Task: estimate the r²SCAN+rVV10 result for the random-alloy phase of La₂Sb₀.₅Bi₀.₅ (I4/mmm).
Answer: mean magnitude of ms(La) inside atomic spheres 0.17 Bohr magnetons

Task: estimate the r²SCAN+U result for a random alloy of Ni0.625Cr0.375O (Fm-3m) (remark: The cell didn't keep the structure that is given, since it was strained by 9%, so its values are those of a distorted form).
Answer: mean magnitude of ms(Ni) inside atomic spheres 1.59 Bohr magnetons, mean magnitude of ms(Cr) inside atomic spheres 2.91 Bohr magnetons and mean magnitude of ms(O) inside atomic spheres 0.06 Bohr magnetons